Calculated properties

formula, space group, functional, result
ScPt, Pnma, r²SCAN, Im ε_inter at ħω = 3 eV 14; Im ε_inter at ħω = 5 eV 11
Ba₂MgPd₄Ga₃, P-4m2, r²SCAN, Im ε_inter at ħω = 3 eV 6.8; Im ε_inter at ħω = 5 eV 4.8
Y₄GaCTe, Cmcm, r²SCAN, Im ε_inter at ħω = 3 eV 9.2; Im ε_inter at ħω = 5 eV 7.1
La₂PdSi₃, Imm2, r²SCAN, Im ε_inter at ħω = 0.5 eV 26; Im ε_inter at ħω = 0.75 eV 24; Im ε_inter at ħω = 1 eV 26; Im ε_inter at ħω = 1.25 eV 27; Im ε_inter at ħω = 1.5 eV 22; Im ε_inter at ħω = 2 eV 17
Au6InO8Cl, Fm-3m, r²SCAN, Im ε_inter at ħω = 3 eV 7.9; Im ε_inter at ħω = 5 eV 4.1
ScTaNi₄Al₂, P4/mmm, r²SCAN, Im ε_inter at ħω = 0.5 eV 56; Im ε_inter at ħω = 0.75 eV 40; Im ε_inter at ħω = 1 eV 28; Im ε_inter at ħω = 1.25 eV 17; Im ε_inter at ħω = 1.5 eV 12; Im ε_inter at ħω = 2 eV 12
Y2RuSnSi, C2/m, r²SCAN, Im ε_inter at ħω = 0.5 eV 31; Im ε_inter at ħω = 0.75 eV 29; Im ε_inter at ħω = 1 eV 24; Im ε_inter at ħω = 1.25 eV 18; Im ε_inter at ħω = 1.5 eV 15; Im ε_inter at ħω = 2 eV 15
Sr₄Mg₆F₁₉, I23, r²SCAN, Im ε_inter at ħω = 0.5 eV 0.35; Im ε_inter at ħω = 0.75 eV 0.92; Im ε_inter at ħω = 1 eV 0.52; Im ε_inter at ħω = 1.25 eV 0.30; Im ε_inter at ħω = 1.5 eV 0.47; Im ε_inter at ħω = 2 eV 0.27
ordered BaPt₃As₀.₅P₀.₅, R-3m, r²SCAN, Im ε_inter at ħω = 0.5 eV 75; Im ε_inter at ħω = 0.75 eV 43; Im ε_inter at ħω = 1 eV 22; Im ε_inter at ħω = 1.25 eV 17; Im ε_inter at ħω = 1.5 eV 14; Im ε_inter at ħω = 2 eV 17
Sr₆Sn₂Ge, P-62m, r²SCAN, Im ε_inter at ħω = 0.5 eV 4.6; Im ε_inter at ħω = 0.75 eV 2.8; Im ε_inter at ħω = 1 eV 3.4; Im ε_inter at ħω = 1.25 eV 7.7; Im ε_inter at ħω = 1.5 eV 13; Im ε_inter at ħω = 2 eV 20
Zr2Ta3Fe, P63/mmc, r²SCAN, Im ε_inter at ħω = 3 eV 17; Im ε_inter at ħω = 5 eV 11
LaNbGa, P4/nmm, r²SCAN, Im ε_inter at ħω = 3 eV 17; Im ε_inter at ħω = 5 eV 6.2